DFT results

Compound, Symmetry, System, Method, Remark, Result
tetragonal Ti3Ir2Pt (1 0 1), "P4/mmm, tetragonal", 11.1 Å film, rev-vdW-DF2, -, D(E) averaged from about 0.2 eV below to about 0.2 eV above EF 0.913 states/eV per atom
hexagonal NiWP2, "P63/mmc, hexagonal", -, BEEF-vdW, -, D(E) averaged from about 0.2 eV below to about 0.2 eV above EF 0.275 states/eV per atom
orthorhombic Lu2ZnNi2, "Immm, orthorhombic", -, DFT-HSE06, -, D(E) averaged from about 0.2 eV below to about 0.2 eV above EF 0.453 states/eV per atom
orthorhombic RuPt5, "Cmmm, orthorhombic", on the lattice of RuIr5, DFT-PBEsol, -, D(E) averaged from about 0.2 eV below to about 0.2 eV above EF 1.405 states/eV per atom
tetragonal HfTiAgCu, "P4mm, tetragonal", -, DFT-PBEsol, -, D(E) averaged from about 0.2 eV below to about 0.2 eV above EF 0.573 states/eV per atom; mean carrier speed at the Fermi energy 4.122 10⁵ m/s; Voigt–Reuss–Hill shear modulus 62.65 GPa; Hill-averaged Young's modulus 163.1 GPa; elastic stiffness c11 187.1 GPa; elastic stiffness c12 108.8 GPa
hexagonal Zr3CoNi2Al3, "P-62m, hexagonal", -, MS-B86bl, -, D(E) averaged from about 0.2 eV below to about 0.2 eV above EF 0.682 states/eV per atom
orthorhombic AuAg4Al (0 1 0), "Cmmm, orthorhombic", 6.3 Å film, MS0, "doubtful: the k-mesh, or the interpolation on it, may be too coarse", D(E) averaged from about 0.2 eV below to about 0.2 eV above EF 0.395 states/eV per atom
orthorhombic NbRuIrCo, "Pmmm, orthorhombic", "+1.6% biaxial strain in the (001) plane, other dimensions held", DFT-PBEsol, -, D(E) averaged from about 0.2 eV below to about 0.2 eV above EF 0.861 states/eV per atom; mean carrier speed at the Fermi energy 4.029 10⁵ m/s; strain energy 13.97 meV per atom; mean in-plane stress (negative in compression) 9.852 GPa
monoclinic Hf2PtGa2 (1 0 0), "C2/m, monoclinic", 9.0 Å film, DFT-r2SCAN, -, D(E) averaged from about 0.2 eV below to about 0.2 eV above EF 0.680 states/eV per atom
Ag2CuAl5, Cmmm, -0.75% biaxial strain in the (010) plane, DFT-PBEsol, -, D(E) averaged from about 0.2 eV below to about 0.2 eV above EF 0.331 states/eV per atom; strain energy 1.218 meV per atom; mean in-plane stress (negative in compression) -1.688 GPa
tetragonal La2Cu2GeSi, "P4mm, tetragonal", on the lattice of La2Ru2GeSi, DFT-r2SCAN, -, D(E) averaged from about 0.2 eV below to about 0.2 eV above EF 0.449 states/eV per atom; orientationally averaged unscreened plasma frequency 2.333 eV; intraband plasma energy for polarisation parallel to the basal plane 2.742 eV; Drude ħω_p (c-axis component) 1.134 eV; direction-averaged resistivity scaling figure of merit (ρ0λ) 44.43 10⁻¹⁶ Ω m²; ρ0λ within the basal plane 33.63 10⁻¹⁶ Ω m²
monoclinic ZrW2TaSi4, "C2/m, monoclinic", -, DFT-HSE06, -, D(E) averaged from about 0.2 eV below to about 0.2 eV above EF 0.406 states/eV per atom
orthorhombic CoRuAgCu, "Pmm2, orthorhombic", -, DFT-r2SCAN, -, D(E) averaged from about 0.2 eV below to about 0.2 eV above EF 0.659 states/eV per atom; mean carrier speed at the Fermi energy 4.274 10⁵ m/s; spin polarisation in the vicinity of the Fermi level -18.88 %; Voigt–Reuss–Hill shear modulus 55.78 GPa; Hill-averaged Young's modulus 150.5 GPa; maximum local spin moment 2.023 Bohr magnetons
tetragonal Sc3AuIn2, "P4/mmm, tetragonal", -, LAK, -, D(E) averaged from about 0.2 eV below to about 0.2 eV above EF 0.725 states/eV per atom
tetragonal PtNi2Pb, "I-4m2, tetragonal", -, rMS-RPBEl, -, D(E) averaged from about 0.2 eV below to about 0.2 eV above EF 0.856 states/eV per atom; mean carrier speed at the Fermi energy 3.400 10⁵ m/s
tetragonal Mg3Sc4Ru (1 1 0), "P4/mmm, tetragonal", 9.1 Å film, DFT-HSE06, -, D(E) averaged from about 0.2 eV below to about 0.2 eV above EF 0.686 states/eV per atom
tetragonal NbZrN, "P4/nmm, tetragonal", on the lattice of NbMoN, HSE12+SOC, -, D(E) averaged from about 0.2 eV below to about 0.2 eV above EF 0.299 states/eV per atom
orthorhombic Sc6PtCu5 (0 1 0), "Cmmm, orthorhombic", 13.6 Å film, WC, -, D(E) averaged from about 0.2 eV below to about 0.2 eV above EF 0.810 states/eV per atom
TiMo2Al2, P4/mbm, "-3.6% biaxial strain in the (110) plane, other dimensions held", DFT-HSE06, -, D(E) averaged from about 0.2 eV below to about 0.2 eV above EF 0.173 states/eV per atom; strain energy 61.81 meV per atom; mean in-plane stress (negative in compression) -19.54 GPa
VTi2Si2C5, P3m1, +1.5% biaxial strain in the (11-20) plane, AM05, -, D(E) averaged from about 0.2 eV below to about 0.2 eV above EF 0.523 states/eV per atom; spin polarisation in the vicinity of the Fermi level 16.75 %; maximum local spin moment 0.252 Bohr magnetons
Mo3Ge, Pm-3m, -, DFT-HSE06, -, D(E) averaged from about 0.2 eV below to about 0.2 eV above EF 0.519 states/eV per atom; mean carrier speed at the Fermi energy 6.302 10⁵ m/s
tetragonal Zr2Cu2Ag2InAl, "P-4m2, tetragonal", -, DFT (LDA), -, D(E) averaged from about 0.2 eV below to about 0.2 eV above EF 0.363 states/eV per atom
rhombohedral Al5N2P2Sb, "R3m, rhombohedral", on the lattice of Ga5N2P2Sb, r²SCAN+SOC, doubtful, D(E) averaged from about 0.2 eV below to about 0.2 eV above EF 0.139 states/eV per atom
cubic CrMn2Si, "Fm-3m, cubic", on the lattice of WMn2Si, PBEsol+SOC, doubtful, D(E) averaged from about 0.2 eV below to about 0.2 eV above EF 1.084 states/eV per atom; maximum local spin moment 0.921 Bohr magnetons; largest orbital moment magnitude on any atom 0.013 Bohr magnetons